B-Ta2O5 in C2/c, V on Ta's site, in the growth that favours it most by r²SCAN with HSE06 band edges (remark: further charges may be stable) → energy of formation for net charge 0 with the electron chemical potential at the VBM 1.36 eV, energy of formation for net charge -1 with the electron chemical potential at the VBM 4.06 eV, energy of formation for net charge -2 with the electron chemical potential at the VBM 7.45 eV, energy of formation for net charge -3 with the electron chemical potential at the VBM 11.63 eV